Computed values

Task: estimate the PBEsol result for UCo6Ge6 (P6/mmm) (remark: doubtful).
Answer: electronic DOS in a window of about ±0.4 eV centered on the Fermi energy 0.988 states/eV per atom

Task: estimate the r2SCAN result for Fe5AlSi4 (P4/mmm).
Answer: optical reflectivity R at 450 nm 44 %, optical reflectivity R at 550 nm 48 %, optical reflectivity R at 633 nm 45 % and optical reflectivity R at 650 nm 44 %

Task: estimate the r2SCAN result for C49 HfSi2 (Cmcm).
Answer: DOS at E_F with SOC 0.22 per eV per atom and cohesive energy including spin-orbit coupling 5.67 eV per atom

Q: What does r2SCAN give for AgCu2AuSn2 (I4mm) (+5.4% shear strain between [110] and [001])?
A: The calculated VBM–CBM gap is 0.00 eV.

Task: estimate the r2SCAN + SOC result for electrons in MgZn2P2 (P-3m1) (remark: The undoped crystal's own electrons and holes change the coefficient by 10 μV/K or more up to 10¹⁸ per cm³ at 900 K, and the second set's often at heavier doping and lower temperature too. Those values hang on the gap, and on giving electrons and holes the same relaxation time. r2SCAN usually makes a gap too narrow. HSE06 gives these bands a gap of 1.22 eV).
Answer: 600 K Seebeck coefficient when doped to 1e+18 carriers per cubic centimeter -580 μV K⁻¹, 600 K Seebeck coefficient when doped to 1e+19 carriers per cubic centimeter -384 μV K⁻¹, 600 K Seebeck coefficient when doped to 1e+20 carriers per cubic centimeter -202 μV K⁻¹ and 600 K Seebeck coefficient when doped to 1e+21 carriers per cubic centimeter -76 μV K⁻¹

Q: What does r2SCAN+rVV10 give for BiSb3Te6 (P2_1/m)?
A: The E_hull is 38 meV/atom, the cohesive energy per atom is 2.72 eV per atom, the calculated density is 6.41 g/cm3 and the formation enthalpy with spin-orbit coupling is -0.104 eV per atom.

Task: estimate the r2SCAN result for La6RuRhIr2 (R3).
Answer: Fermi-level density of states 0.50 per eV per atom

Q: What does r2SCAN+U+rVV10 shifted to the HSE06 gap give for In4Ti3Br12 (Cm)?
A: The refractive index in the long-wavelength limit is 2.21, the optical dielectric constant is 4.90, the 589 nm refractive index is 2.13, the long-wavelength Δn is 0.187, the birefringence at 589 nm is 0.485 and the photon energy hν at the 1 per micron onset of direct absorption is 1.78 eV.